CO2 in P42/mnm / HSE06+D3 (remark: doubtful: two programs disagree under rVV10) / unit cell volume (Z = 2) 90.98 Å³
wurtzite CuCl in P6_3mc, No. 186 / GFN1-xTB (tight binding) / unit cell volume 83.66 Å³ / number of formula units Z 2
rhombohedral Sc2TeSe in R-3m, No. 166 / optB88-vdW / unit cell volume (hexagonal axes) 276.8 Å³ / number of formula units Z 3 / volume per atom 23.07 Å³
MgMnAsO6 in P-31c / r²SCAN+U / unit cell volume 178.4 Å³ / number of atoms in the cell 18
rhombohedral KLiNb2O6 in R3, No. 146 / HSE06 hybrid DFT (remark: doubtful) / unit cell volume (hexagonal axes) 379.6 Å³ / number of formula units Z 3
orthorhombic FrFeMo2O8 in Pnma, No. 62 / r²SCAN+U / unit cell volume 808.3 Å³ / number of formula units Z 4 / volume per atom 16.84 Å³
rhombohedral K3Ag3SbAs in R3m, No. 160 / vdW-DF3-opt2 / unit cell volume (hexagonal axes) 687.6 Å³ / number of atoms in the cell 24
Ta3Mo3Pt2 in R32 / WC / unit cell volume (hexagonal axes, Z = 3) 388.6 Å³
AlPO4 in P21 / r²SCAN+rVV10 / unit cell volume 175.1 Å³ / number of atoms in the cell 12
Au3Sn2Bi2 in C2/m / DFT (PBEsol) / unit cell volume 353.9 Å³ / number of atoms in the cell 14 / volume per atom 25.28 Å³
hexagonal Zr12MnNiTe4 in P-62m, No. 189 / PET-OMat-S (machine-learned potential) / unit cell volume (18 atoms) 385.0 Å³
tetragonal Sr2FePbO6 in I4/m, No. 87 / DFT (PBEsol) (remark: not the ground state) / unit cell volume (20 atoms) 256.9 Å³
LiAgSb2 in P4/nmm / PET-OMAD-S (machine-learned potential) / unit cell volume 169.8 Å³ / number of formula units Z 2 / volume per atom 21.23 Å³
tetragonal HfIr2Si2 in I4/mmm, No. 139 / MACE-MPA-0 (machine-learned potential) / unit cell volume 154.9 Å³ / number of atoms in the cell 10
Ba4PtAu in C2/m / SOGGA / unit cell volume 530.7 Å³ / number of formula units Z 2
tetragonal HfSiO4 in I4_1/amd, No. 141 / optB88-vdW / unit cell volume (Z = 4) 261.1 Å³
orthorhombic Al18AsN17 in Pmc2_1, No. 26 / r2SCAN meta-GGA / unit cell volume 783.4 Å³ / number of formula units Z 2 / volume per atom 10.88 Å³
tetragonal YGaSnSi in P4/mmm, No. 123 / SevenNet-l3i5 (machine-learned potential) / unit cell volume (8 atoms) 172.9 Å³ / volume per atom 21.61 Å³
rhombohedral Ag3InO6 in R-3m, No. 166 / r2SCAN meta-GGA / unit cell volume (hexagonal axes) 461.4 Å³ / number of atoms in the cell 30
β-LiPb / DFT (PBE) / unit cell volume 45.73 Å³ / number of formula units Z 1
La3RhO7 in Cmcm / MACE-MPA-0 (machine-learned potential) / unit cell volume 640.0 Å³ / number of atoms in the cell 44
orthorhombic Ca2GeSi in Amm2, No. 38 / r2SCAN meta-GGA / unit cell volume 193.1 Å³ / number of formula units Z 2
cubic Sc3ZrP4 in Pm-3m, No. 221 / r2SCAN meta-GGA / unit cell volume 149.0 Å³ / number of formula units Z 1
ScCrO3 in Pnma / r²SCAN+U / unit cell volume (20 atoms) 199.4 Å³
monoclinic Sr4PdAg2 in C2/m, No. 12 / r2SCAN meta-GGA / unit cell volume 488.6 Å³ / number of atoms in the cell 14
cubic Cu3As in Pm-3m, No. 221 / HSE06 hybrid DFT / unit cell volume (4 atoms) 96.92 Å³
tetragonal GaAlBi2 in I-42d, No. 122 / r²SCAN+rVV10 / unit cell volume 507.8 Å³ / number of formula units Z 4
W3Zr2Si4 in C2/m / MACE-MPA-0 (machine-learned potential) / unit cell volume (Z = 2) 283.8 Å³
CaTiSiO5 in C2/c / HSE06 hybrid DFT / unit cell volume 368.3 Å³ / number of atoms in the cell 32 / volume per atom 11.51 Å³
Cd2SnS4 in I-42m / r2SCAN meta-GGA / unit cell volume (14 atoms) 374.9 Å³
rhombohedral BaSnSe2Te in R3m, No. 160 / rVV10 / unit cell volume (hexagonal axes) 485.9 Å³ / number of formula units Z 3
tetragonal Ru5In2Ga9 in I4/mmm, No. 139 / r2SCAN meta-GGA / unit cell volume 505.6 Å³ / number of formula units Z 2